DFT results

r2SCAN+U gives BaCaFe4O7 (Cc) an average on-site harmonic force constant for barium of 77 N/m, an average on-site harmonic force constant for calcium of 128 N/m, an average on-site harmonic force constant for iron of 251 N/m and an average on-site harmonic force constant for oxygen of 176 N/m.